DD-PBE0 run on h-boron nitride (P6_3/mmc, no. 194), +1.5% shear, axes [0001] and [1-100] finished: computed E_gap = 6.35 eV [expt.: unstrained BN (hexagonal, P63/mmc): band gap = 5.9 eV (direct)]
r2SCAN+rVV10 run on ReC2O2I2 (R-3, no. 148) finished: modulus of elasticity in shear = 5.9 GPa, Young's modulus = 14.8 GPa, ν = 0.26, mass density = 4.96 g/cm^3, hydrostatic bulk modulus = 9.9 GPa, universal anisotropy index A^U = 1.0
DFT (r2SCAN) run on PuPt2In7 (I4/mmm) finished: modulus of elasticity in shear = 32.5 GPa, Young's modulus = 85.0 GPa, ν = 0.31, mass density = 10.1 g/cm^3, hydrostatic bulk modulus = 74.3 GPa, universal anisotropy index A^U = 0.19
hybrid DFT (HSE06) run on Bi4GeSe7 (P-3m1), Se vacancy, site 2d at 1/3 2/3 0.65 (remark: By its imaginary polar vibration the perfect crystal would distort at 0 K, and these numbers are for the undistorted form) finished: (2+/0) level relative to the valence band maximum = 0.67 eV, (2+/0) level's depth below the conduction band minimum = 0.19 eV
r2SCAN+SOC run on KYS2 (R-3m), holes finished: 300 K Seebeck coefficient when doped to 1e+18 carriers per cubic centimeter = 523 uV/K, 300 K Seebeck coefficient when doped to 1e+19 carriers per cubic centimeter = 330 uV/K, 300 K Seebeck coefficient when doped to 1e+20 carriers per cubic centimeter = 170 uV/K, 300 K Seebeck coefficient when doped to 1e+21 carriers per cubic centimeter = 51 uV/K
r2SCAN with HSE06 band edges run on dolomite CaMg(CO3)2 (R-3), F on O's site finished: number of singly occupied orbitals in the +1 charge state = 0.00, number of singly occupied orbitals in the 0 charge state = 1, number of singly occupied orbitals in the -1 charge state = 0.00
DFT (r2SCAN) run on SrPdSi2 (Cmcm) finished: compression modulus = 85 GPa
r2SCAN+rVV10 run on Y4TeSe5 (C2/m, no. 12), T = 600 K finished: median group speed of heat-carrying modes in the direction of best heat conduction = 1.6 km s⁻¹, median heat-carrier lifetime in the most thermally conductive direction = 4.8 ps
DFT (r2SCAN) run on Ti3Ni2Ga4 (C2/m, no. 12) finished: Ti-3d N(EF) per eV per Ti atom = 0.94, Ni-3d N(EF) per eV per Ni atom = 0.44, Ga-4s N(EF) per eV per Ga atom = 0.017, Ga-4p N(EF) per eV per Ga atom = 0.12
DFT (r2SCAN) run on Y3NCl6 (P-1, no. 2) finished: average Bader volume per Y atom = 14.1 Å^3, average Bader volume per N atom = 15.6 Å^3, average Bader volume per Cl atom = 29.5 Å^3
DFT (r2SCAN) run on K2UTiS6 (Cm, no. 8) finished: electric field gradient (EFG) Vzz at potassium nuclei = -0.24 ×10²¹ V/m², potassium electric field gradient (EFG) asymmetry parameter = 0.22, absolute value of the nuclear quadrupole coupling constant of potassium = 0.350 MHz, highest nuclear quadrupole resonance frequency of potassium = 0.176 MHz, electric field gradient (EFG) Vzz at titanium nuclei = -1.09 ×10²¹ V/m², titanium electric field gradient (EFG) asymmetry parameter = 0.82
r2SCAN+rVV10 run on K3Ce2HgS6 (C2/m, no. 12) finished: mean energy of the filled mercury 5d states measured from the Fermi level = -6.84 eV, 3p-projected electron count per S site in the occupied bands = 4.8, mean energy of the filled sulfur 3p states measured from the Fermi level = -2.38 eV
r2SCAN with HSE06 band edges run on magnesium thioaluminate (Pnma, no. 62), magnesium-on-aluminum antisite (Mg_Al), position 4a, x/a = 0, y/b = 0, z/c = 0 (remark: further charges may be stable) finished: acceptor ionization energy (0/-) = 0.77 eV, (0/-) level's depth below the conduction band minimum = 3.29 eV
HSE06+SOC run on Cu2HfTe3 (C2/m, no. 12) finished: Seebeck coeff. (intrinsic, 3rd most conductive direction, 300 K) = 212 uV/K, Seebeck coeff. (intrinsic, 3rd most conductive direction, 600 K) = 205 uV/K, Seebeck coeff. (intrinsic, 3rd most conductive direction, 900 K) = 192 uV/K
DFT (r2SCAN) run on Mg3Ga9Al2 (Immm, no. 71) finished: volume per atom = 18.2 Å^3/atom
r2SCAN+SOC run on Ni2Pd2Pt5 (C2/m, no. 12) finished: spin contribution to the magnetization = 0.34 T